compound  space group  measured  method  remark  result
BaIrAl2  Cmcm, orthorhombic  -  r2SCAN meta-GGA  -  hull distance 0.0 meV atom⁻¹; atomisation energy per atom 4.77 eV/atom; density of states at the Fermi energy 0.40 per eV per atom; γ_bare 3.80 mJ/(mol K²); density 6.63 g/cm^3; ΔHf (incl. SOC) -0.678 eV/atom
NiRhCuIn  F-43m, cubic  -  r2SCAN meta-GGA  -  hull distance 110 meV atom⁻¹; atomisation energy per atom 4.24 eV/atom; density of states at the Fermi energy 0.24 per eV per atom; γ_bare 2.24 mJ/(mol K²); density 10.18 g/cm^3
MnPt3O8  R-3m, rhombohedral  -  r2SCAN+rVV10  -  vibrational entropy at 50 K 14 J/(mol K); vibrational entropy at 100 K 46 J/(mol K); vibrational entropy at 200 K 116 J/(mol K); vibrational entropy at 298 K 188 J/(mol K); vibrational entropy at 600 K 359 J/(mol K); vibrational entropy at 1000 K 503 J/(mol K)
La2RhAgGa  P21/m  -  r2SCAN meta-GGA  -  hull distance 76 meV atom⁻¹; atomisation energy per atom 4.39 eV/atom; density of states at the Fermi energy 0.76 per eV per atom; γ_bare 9.00 mJ/(mol K²); density 7.53 g/cm^3
RuCo4Si5  Cmmm  -  PBEsol+DMFT  -  Sommerfeld coefficient γ 35.63 mJ/(mol K²)
LiPtIn2  Fm-3m  -  GGA-PBEsol  -  min. optical phonon freq. at Γ (imag. as negative) 112.9 cm⁻¹; linear CTE α_avg (300 K) 16.21 ppm/°C; macroscopic Grüneisen parameter at room temperature 2.125; heat capacity Cp at room temperature 97.48 J/(mol K); absolute entropy at 298.15 K 154.12 J/(mol K)
Ti3InGa2  P4/mmm, tetragonal  -  r2SCAN meta-GGA  -  hull distance 23 meV atom⁻¹; atomisation energy per atom 4.12 eV/atom; density of states at the Fermi energy 0.60 per eV per atom; γ_bare 8.46 mJ/(mol K²); density 6.63 g/cm^3
PrB4 (praseodymium tetraboride)  P4/mbm, tetragonal  density = 5.74 g/cm³ (tetragonal)  r2SCAN meta-GGA  -  hull distance 0.0 meV atom⁻¹; density of states at the Fermi energy 0.09 per eV per atom; γ_bare 1.05 mJ/(mol K²); density 5.57 g/cm^3
Ba7In3O2  Cmmm, orthorhombic  -  r2SCAN meta-GGA  -  hull distance 7 meV atom⁻¹; atomisation energy per atom 3.52 eV/atom; density of states at the Fermi energy 0.54 per eV per atom; γ_bare 15.2 mJ/(mol K²); density 5.52 g/cm^3
CuZnPdO4  Imma, orthorhombic  -  r2SCAN meta-GGA  -  vibrational entropy at 50 K 7.0 J/(mol K); vibrational entropy at 100 K 29.4 J/(mol K); vibrational entropy at 200 K 81.9 J/(mol K); vibrational entropy at 298 K 129.5 J/(mol K); vibrational entropy at 600 K 234.5 J/(mol K); vibrational entropy at 1000 K 319.2 J/(mol K)
HfCoNiZn  F-43m  -  PBEsol+DMFT  -  Sommerfeld coefficient γ 9.676 mJ/(mol K²)
non-crystalline Hf23.6Al6.3La5.3O64.7  -  -  r2SCAN+rVV10  a learned potential made the glass  phonon entropy at room temperature 2.43 k_B per atom; zero-point vibrational energy (ZPVE) 68.6 meV atom⁻¹
ordered Hg0.5Zn0.5Te  I-42d, tetragonal  -  r2SCAN+rVV10, harmonic  -  high-to-low edge ratio of the lowest-lying vibrational band gap at the r2SCAN level (1 if no gap opens) 1.15; r2SCAN ZPE 19.7 meV atom⁻¹; S_vib(298 K, r2SCAN) 94.4 J/(mol K)
CoMnSe2  P-4m2  -  r2SCAN+rVV10  -  vibrational entropy at 50 K 22.0 J/(mol K); vibrational entropy at 100 K 56.8 J/(mol K); vibrational entropy at 200 K 112.0 J/(mol K); vibrational entropy at 298 K 148.8 J/(mol K); vibrational entropy at 600 K 216.4 J/(mol K); vibrational entropy at 1000 K 266.8 J/(mol K)
Ni4Rh3Cu  I4/mmm, tetragonal  -  r2SCAN meta-GGA  -  hull distance 41 meV atom⁻¹; atomisation energy per atom 4.81 eV/atom; density of states at the Fermi energy 0.80 per eV per atom; γ_bare 15.12 mJ/(mol K²); density 10.4 g/cm^3
ZrCl3  C2/m  ZrCl3 (phase not stated): standard entropy = 146 J/(mol K) (298 K)  r2SCAN+rVV10  -  vibrational entropy at 50 K 16.4 J/(mol K); vibrational entropy at 100 K 45.6 J/(mol K); vibrational entropy at 200 K 95.6 J/(mol K); vibrational entropy at 298 K 131.2 J/(mol K); vibrational entropy at 600 K 198.0 J/(mol K); vibrational entropy at 1000 K 248.0 J/(mol K)